Calculated properties

Crystal & Space group & Theory & Remark & E_surf [J m⁻²] \\
\hline
cubic As1 Fr1 K1 Rb1(331) surface & F4̄3m & r2SCAN meta-GGA & perhaps lowered by a distortion & 0.22 \\